compound & symmetry & theory & remark & result \\
\hline
Tl$_2$Hg$_3$Se$_4$ & C2/c, monoclinic & LAK & - & unit cell volume 1183 Å³; number of atoms in the cell 36 \\
Zr$_4$O$_7$Te & Pmm2, orthorhombic & MACE-MPA-0 (machine-learned potential) & doubtful: it relaxed to a cell whose proportions differ from the given one's by over 8% & unit cell volume 187.8 Å³; number of atoms in the cell 12 \\
UNiB4 & I4/mmm & DFT (r2SCAN) & - & unit cell volume (Z = 8) 478.6 Å³; volume per atom 9.970 Å³ \\
tetragonal perovskite potassium niobium oxide & - & SevenNet-l3i5 (machine-learned potential) & - & unit cell volume 68.30 Å³; number of formula units Z 1; volume per atom 13.66 Å³ \\
V$_2$PtNi$_3$ & P4/mmm, tetragonal & DFT (PBEsol) & - & unit cell volume 71.90 Å³; number of atoms in the cell 6 \\
scandium tantalate (ScTaO$_4$) & I-4m2, tetragonal & SCAN & - & unit cell volume 157.8 Å³; number of atoms in the cell 12; volume per atom 13.15 Å³ \\
calcium indate (CaIn$_2$O$_4$) & P2$_1$/m, monoclinic & rMS-RPBEl & - & unit cell volume 206.2 Å³; number of atoms in the cell 14 \\
ZrSnTe4 & P2/m & DFT (r2SCAN) & - & unit cell volume 204.9 Å³; number of atoms in the cell 6 \\
Cd$_3$HgZnTe$_5$ & R3m, rhombohedral & PET-OMAD-S (machine-learned potential) & - & unit cell volume (hexagonal axes) 991.4 Å³; number of atoms in the cell 30 \\
diindium pentatelluride (In$_2$Te$_5$) & C2/m, monoclinic & r²SCAN+D3(BJ) & - & unit cell volume 487.3 Å³; number of formula units Z 2 \\
Si$_2$H$_5$Cl$_2$ & P1, triclinic & r²SCAN+D4 & - & unit cell volume 335.9 Å³; number of atoms in the cell 18 \\
AcInSe$_2$ & R-3m, rhombohedral & TM & - & unit cell volume (hexagonal axes) 397.5 Å³; number of atoms in the cell 12 \\
ZrTaAl$_4$ & F-43m, cubic & DFT (PBEsol) & - & unit cell volume (Z = 4) 392.0 Å³ \\
YScGeO$_5$ & C2/c, monoclinic & DFT (r2SCAN) & - & unit cell volume 404.5 Å³; number of formula units Z 4 \\
Cu$_2$ZnGeTe$_4$ & I-4, tetragonal & DFT (PBEsol) & - & unit cell volume (Z = 2) 426.0 Å³; volume per atom 26.62 Å³ \\
TiCu6Al5 & Cmmm & SG4 & - & unit cell volume (24 atoms) 315.9 Å³ \\
GaAl$_2$Sb$_3$ & P-3m1, trigonal & DFT (PBE) & - & unit cell volume (Z = 2) 289.7 Å³; volume per atom 24.14 Å³ \\
ordered Sc$_{0.8}$In$_{0.2}$N & R-3m, rhombohedral & PET-OMat-S (machine-learned potential) & - & unit cell volume (hexagonal axes, 30 atoms) 354.8 Å³; volume per atom 11.83 Å³ \\
SrNi$_2$Zn$_2$ & Fmmm, orthorhombic & AM05 & - & unit cell volume 341.1 Å³; number of formula units Z 4 \\
SrCa$_3$Ge$_4$ & Cm, monoclinic & DFT (PBEsol) & - & unit cell volume 400.4 Å³; number of formula units Z 2; volume per atom 25.02 Å³ \\
yttrium sesquiselenide (Y$_2$Se$_3$) & R-3c, rhombohedral & r²SCAN+rVV10 & - & unit cell volume (hexagonal axes) 855.9 Å³; number of formula units Z 6; volume per atom 28.53 Å³ \\
LiCo4AlO8 & F-43m & DFT (r2SCAN) & - & unit cell volume (56 atoms) 499.0 Å³; volume per atom 8.910 Å³ \\
SnSbTe3 & R3m & r²SCAN+rVV10 & - & unit cell volume (hexagonal axes, 15 atoms) 481.5 Å³ \\
V$_3$GaO$_6$ & R3, rhombohedral & MACE-MPA-0 (machine-learned potential) & - & unit cell volume (hexagonal axes, Z = 3) 314.1 Å³ \\